- PbUO4 in C2/c: HSE06 computed band gap 3.68 eV
- PbCd₄Se₅ in Imm2, #44, +5.4% shear deformation between [100] and [010]: GLLB-SC computed band gap 2.11 eV
- LiAl(PO4)F in P-1: HSE06 computed band gap 8.14 eV
- BiRhCl6 in C2: HSE06 computed band gap 2.69 eV
- Th₃AsN₃ in R3̄, #148: HSE06 computed band gap 1.00 eV
- TeSe₃O in P1, #1: HSE06 computed band gap 1.85 eV
- Ba₂LuH₃O₂ in Cccm, #66: DD-r²SCANH with spin-orbit coupling computed band gap 5.01 eV
- Mg₂TiO₄ (magnesium orthotitanate) in C2, #5: r2SCAN computed band gap 3.81 eV